| Crystal | Symmetry | Method | abs(CQ) for Sr [MHz] | Highest-frequency Sr NQR line [MHz] |
|---|---|---|---|---|
| K2SrCl4 | Pbam, No. 55 | r2SCAN+rVV10 | 28.1 | 4.52 |